Compound & Symmetry & Case & Method & Remark & Result \\
\hline
KZnAs & P6$_{3}$/mmc, no. 194 & - & optB86b-vdW & - & magnetic moment per atom 0.0 Bohr magnetons per atom \\
TaWSSe$_{3}$ & P3m1, no. 156 & substitutional Cl on the S site, 1 in 4 & DFT-r2SCAN & doubtful: it includes the strain energy of another functional's geometry & substitution energy E$_{sub}$ -0.6 eV \\